DFT results

In₈AlGaAs₁₀ in Cm, monoclinic by r2SCAN -> unit cell volume (40 atoms) 1090 Å³